formula & symmetry & theory & absorption of a small sphere in water (400 to 700 nm) [μm²/μm³] & absorption of a small sphere in water (700 to 1350 nm) [μm²/μm³] \\
\hline
orthorhombic Bi$_2$SrF$_{11}$ & Ibam, no. 72 & r2SCAN & 2.4 & 8.9 \\